HSE06 fit to orders, Monte Carlo gives ZrVO₄ (space group P2/c, No. 13) (transition: Néel) a Néel temperature T_N from a fit to HSE06 energies of magnetic orderings of 6 K. HSE06 fit to orders, Monte Carlo predicts that Cr(OH)Cl₂ (space group Fddd, No. 70) (transition: Néel) has a Néel temperature T_N from a fit to HSE06 energies of magnetic orderings of 30 K.